Computed values

[r²SCAN] HfB2O5 [P21/c], at 300 K: cubic forces at classical thermal displacements percent of harmonic = 10, four phonon percent of heat carrying phonons scattering = 2, tunnelling percent of conductivity = 4
[r²SCAN] intermetallic La₃NiGa₃ [No. 12]: resistivity times mean free path along worst axis = 33.1 ×10⁻¹⁶ Ω m²
[r²SCAN] rubidium lithium fluoride RbLiF₂ [No. 15], (110) slab, outermost layer Li, subsurface F: surface energy = 0.43 J/m2
[r²SCAN-L] intermetallic Ta₂IrAl₃ [No. 194], at p = 16 GPa: density of states within about 0.4 eV of the Fermi level = 0.489 states/eV per atom
[r²SCAN+rVV10] Na3LiNp2Te6 [C2/m]: magnetisation = 0.19 T
[r²SCAN] intermetallic YbCuBi [No. 186]: rms displacement along one axis at 0 K (Yb) = 0.038 Å, rms displacement along one axis at 0 K (Cu) = 0.055 Å, rms displacement along one axis at 0 K (Bi) = 0.033 Å
[HSE06 + SOC] bismuth copper sulfide Bi₃CuS₅ [No. 12], p-type transport: Seebeck coefficient at 600 K (doping 1e+18 per cm³) = 85 μV/K, Seebeck coefficient at 600 K (doping 1e+19 per cm³) = 320 μV/K, Seebeck coefficient at 600 K (doping 1e+20 per cm³) = 175 μV/K, Seebeck coefficient at 600 K (doping 1e+21 per cm³) = 84 μV/K
[r²SCAN] NiP [Pbca]: rms displacement along one axis at 0 K (Ni) = 0.040 Å, rms displacement along one axis at 0 K (P) = 0.046 Å